MnCrVO6 (P42nm) / r2SCAN+U / theoretical least direct gap: 0.64 eV
CeNaRb₂I₆ (Fm-3m) / r2SCAN+U (remark: the magnetic order is undecided) / net moment: 0.10 μB/atom
CuBaGe (P6₃/mmc) / r2SCAN / least plasma energy over polarisations: 1.97 eV / share of sunlight that a flat surface absorbs: 45 % / plasmonic quality −ε1/ε2 at 555 nm: 0.43 / reflectance at 555 nm: 59 % / contrast of the reflectance between polarisations at 555 nm: 30 points
BiBaKTe (P2₁/m) / r2SCAN+rVV10 / volume: 38.5 Å³/atom
CoMnSrAs₂ (I-4m2), under biaxial strain of -1.6% in the (001) plane / PBEsol / theoretical band gap: 0.00 eV
CoNb2O6 (C2/c) / r2SCAN+U (remark: the magnetic order is undecided) / net moment: 0.33 μB/atom
CaMn3GeO8 (Cm) / r2SCAN / density: 4.72 g/cm³ / energy above competing phases: 27 meV/atom / cohesive energy: 5.18 eV/atom
LaZn (Pm-3m), at 6 GPa / PBEsol / density of states within about 0.2 eV of the Fermi level: 0.926 states/eV per atom / mean Fermi velocity: 4.864 10⁵ m/s / shear modulus (Hill average): 28.67 GPa / Young's modulus (Hill average): 76.40 GPa / elastic constant C11: 92.02 GPa / elastic constant C12: 67.85 GPa